At the r²SCAN level, K$_{2}$AgGa$_{3}$F$_{12}$ [R$\bar{3}$m] shows an energy above hull of 18 meV/atom, a cohesive energy of 4.10 eV/atom and a density of 3.98 g/cm³.

According to r2SCAN+rVV10, Sc$_{2}$CBr$_{2}$ [P$\bar{3}$m1] has an energy of formation of -1.5 eV/atom.